First-principles data

formula	symmetry	functional	result
Y2SnSe5	I4/mmm	r2SCAN+rVV10	net moment 0.00 μB/formula unit
ReAlGe	I4mm	r2SCAN meta-GGA	net magnetic moment 0.00 μB/formula unit